Computed values

| formula | space group | theory | intrinsic σ/τ along the a axis at 600 K [×10¹⁸ per Ω m s] | intrinsic σ/τ along the a axis at 900 K [×10¹⁸ per Ω m s] |
|---|---|---|---|---|
| Ca3 Sn1 Te4 | P4/mmm | HSE06 with spin–orbit coupling | 0.0036 | 0.094 |